DFT results

Task: estimate the PBEsol result for CoPtGeSi (Pmn2₁, orthorhombic).
Answer: cell volume V (Z = 2) 110.6 Å³

Q: What does r2SCAN+D3(BJ) give for In₄SeS₃ (P-6m2, hexagonal)?
A: The cell volume V is 435.9 Å³ and the number of formula units Z is 2.

Task: estimate the HSE06 result for Cd₂₃PtSe₂₄ (C2/m, monoclinic).
Answer: cell volume V (96 atoms) 2272 Å³

Q: What does r2SCAN give for CeSn₃ (Pm-3m, cubic)?
A: The cell volume V is 105.4 Å³ and the number of atoms in the cell is 4.